Simulation summary

Task: estimate the HSE06+SOC result for n-type conduction in Cu₂MgS₂ (P3̄m1).
Answer: maximum power factor divided by relaxation time at 600 K with a Seebeck coefficient magnitude of at least 100 μV/K 5.0 ×10¹⁰ W/(m K² s) and maximum power factor divided by relaxation time at 900 K with a Seebeck coefficient magnitude of at least 100 μV/K 11 ×10¹⁰ W/(m K² s)

Q: What does HSE06+SOC give for n-type conduction in scandium trihydride (Fm3̄m)?
A: The highest power factor normalised by the relaxation time at 300 K is 1.8 ×10¹⁰ W/(m K² s), the highest power factor normalised by the relaxation time at 600 K is 6.7 ×10¹⁰ W/(m K² s) and the highest power factor normalised by the relaxation time at 900 K is 14 ×10¹⁰ W/(m K² s).

Task: estimate the r2SCAN+SOC result for hole carriers in Cd₃ZnO₄ (Pmn2₁) (remark: The undoped crystal's own electrons and holes change the coefficient by 10 μV/K or more up to 10¹⁸ per cm³ at 300 K, up to 10¹⁹ at 600 K and up to 10²⁰ at 900 K, and the second set's often at heavier doping and lower temperature too. Those values, of which some even have their sign reversed, hang on the gap, and on giving electrons and holes the same relaxation time. r2SCAN usually makes a gap too narrow. HSE06 gives these bands a gap of 1.29 eV).
Answer: maximum power factor divided by relaxation time at 300 K with a Seebeck coefficient magnitude of at least 100 μV/K 11 ×10¹⁰ W/(m K² s)

Task: estimate the HSE06+SOC result for n-type conduction in Au₃ScO₆ (P1̄).
Answer: highest power factor normalised by the relaxation time at 300 K 25 ×10¹⁰ W/(m K² s), highest power factor normalised by the relaxation time at 600 K 46 ×10¹⁰ W/(m K² s) and highest power factor normalised by the relaxation time at 900 K 60 ×10¹⁰ W/(m K² s)

Task: estimate the r2SCAN+SOC result for holes in YInSeS (P-6m2) (remark: The undoped crystal's own electrons and holes change the coefficient by 10 μV/K or more up to 10¹⁸ per cm³ at 900 K, and the second set's often at heavier doping and lower temperature too. Those values hang on the gap, and on giving electrons and holes the same relaxation time. r2SCAN usually makes a gap too narrow. HSE06 gives these bands a gap of 1.16 eV).
Answer: highest power factor normalised by the relaxation time at 300 K 2.5 ×10¹⁰ W/(m K² s) and highest power factor normalised by the relaxation time at 600 K 6.4 ×10¹⁰ W/(m K² s)

Q: What does r2SCAN+SOC give for n-type conduction in lead(II) selenide (Cmcm) (remark: The undoped crystal's own electrons and holes change the coefficient by 10 μV/K or more up to 10¹⁹ per cm³ at 900 K, and the second set's often at heavier doping and lower temperature too. Those values hang on the gap, and on giving electrons and holes the same relaxation time. r2SCAN usually makes a gap too narrow. HSE06 gives these bands a gap of 0.88 eV)?
A: The highest power factor normalised by the relaxation time at 300 K is 18 ×10¹⁰ W/(m K² s), the highest power factor normalised by the relaxation time at 600 K is 56 ×10¹⁰ W/(m K² s) and the highest power factor normalised by the relaxation time at 900 K is 95 ×10¹⁰ W/(m K² s).

Task: estimate the r2SCAN+SOC result for electrons in thortveitite-type In2Ge2O7 (C2/m).
Answer: highest power factor normalised by the relaxation time at 300 K 2.1 ×10¹⁰ W/(m K² s), highest power factor normalised by the relaxation time at 600 K 5.9 ×10¹⁰ W/(m K² s) and highest power factor normalised by the relaxation time at 900 K 11 ×10¹⁰ W/(m K² s)

Task: estimate the HSE06+SOC result for n-type conduction in RhAsS₄ (C2/m).
Answer: maximum power factor divided by relaxation time at 300 K with a Seebeck coefficient magnitude of at least 100 μV/K 14 ×10¹⁰ W/(m K² s)